Computed values

Compound, Space group, Functional, Result
Ti3Zn2Al, P4/mmm, r²SCAN, largest on-site spin moment (sphere-integrated) 0.74 μB
Mn3Pd12Zn, P4/mmm, r²SCAN, largest on-site spin moment (sphere-integrated) 4.19 μB
ferrous sulphite, Pnma, r2SCAN+U, largest on-site spin moment (sphere-integrated) 3.48 μB; avg. spin splitting (VBM − 1 eV to VBM) 0.016 eV; splitting between spin-up and spin-down bands averaged over the bottom 1 eV of empty states 0.010 eV; E(best non-AM order) − E(best AM order) 0.8 meV per magnetic atom
La2Co3IrP4, P-4m2, r²SCAN, largest on-site spin moment (sphere-integrated) 1.19 μB